Calculated properties

Cr2CoGa (P4mm) by r²SCAN → magnetic moment 0.14 μB/formula unit
orthorhombic AuV<sub>15</sub> (Pmmm) by r²SCAN → total spin moment per formula unit 0.09 μB
orthorhombic CaGe (Cmcm) by PBEsol → magnetic moment 0.00 μB/formula unit
KLiCrSe3 (P21/m) by r²SCAN → total magnetic moment 2.43 μB/formula unit